PBE+D3(BJ) predicts that GaB5N4P2 (space group P3m1) has a volume of the unit cell (Z = 1) of 132.2 Å³.